First-principles data

crystal	symmetry	case	functional	lowest optical phonon at the zone centre (negative if imaginary) [cm⁻¹]
tetragonal InZn2AgSe4	#121	under biaxial strain of -4.5% in the (001) plane, other dimensions fixed	DFT (PBEsol)	22.26
rhombohedral ScLuSe2	#160	-	PET-MAD-S 1.6 (machine-learned potential)	125.8
Cd3HgZn2Te6	Cm	+3% biaxial strain in the (100) plane, other dimensions held	DFT (PBEsol)	27.78
tetragonal NiPdIn2	#123	shear strain of +2.25% between the [001] and [100] directions	DFT-LDA	45.05
cubic Ru2Nb	#227	-	SG4	-118.7
rhombohedral Sb2Se2Te	#166	shear strain of +1.5% between the [11-20] and [0001] directions	MACE-MPA-0+D3(BJ) (machine-learned potential)	59.74
HgAs2	Fmmm	-	DFT (PBEsol)	16.66
trigonal Ga2SeS	#156	-	MACE-MPA-0+D3(BJ) (machine-learned potential)	22.98